Simulation summary

According to r²SCAN, BaAlSn (space group #62) has an unscreened Drude plasma energy of 2.61 eV, a minimum unscreened plasma energy over polarizations of 1.90 eV, a lowest volume plasmon energy E_p of 11.06 eV, a solar energy absorption of an opaque layer of 52 %, a VLT (10 nm film) of 27 % and a spectral extent of optical hyperbolicity of 0.00 eV.

According to HSE06 with spin–orbit coupling, holes in molybdenum sulfide selenide (space group #164) has a maximum power factor divided by relaxation time at 300 K of 4.0 ×10¹⁰ W/(m K² s), a maximum power factor divided by relaxation time at 600 K of 8.8 ×10¹⁰ W/(m K² s) and a maximum power factor divided by relaxation time at 900 K of 14 ×10¹⁰ W/(m K² s).

At the HSE06+D3(BJ) level, VPtS4 (space group Cm) (spins up-up-down) shows a total magnetic moment per atom of 0.06 μ_B/atom.

At the r2SCAN+rVV10 level, amorphous Ge45Se55 (remark: a learned potential made the glass) shows a c_v (harmonic, 100 K) of 0.228 kJ/(kg K), a c_v (harmonic, 150 K) of 0.272 kJ/(kg K), a c_v (harmonic, 200 K) of 0.294 kJ/(kg K), a c_v (harmonic, 250 K) of 0.305 kJ/(kg K), a c_v (harmonic, 300 K) of 0.311 kJ/(kg K) and a c_v (harmonic, 400 K) of 0.318 kJ/(kg K).